vdW-DF3-opt2 predicts that rhombohedral La₂PBr₂ (space group R3̄m) has an E_exfol of 13.6 meV/Å².
optB86b-vdW gives orthorhombic Pb₂(BF₄)IF₂ (space group Cmm2) an E_exfol of 21.5 meV/Å².
r2SCAN+rVV10 gives monoclinic BeHCl (space group P2₁/c) an E_exfol of 11.3 meV/Å².
r2SCAN+rVV10 gives Si2O3ClF (space group R3m) an E_exfol of 10.9 meV/Å².
DFT (r2SCAN) gives tetragonal copper(I) bromide (space group P4/nmm) an E_exfol of 4.4 meV/Å².
r2SCAN+rVV10 predicts that monoclinic LaCBr (space group C2/m) has an E_exfol of 12.8 meV/Å².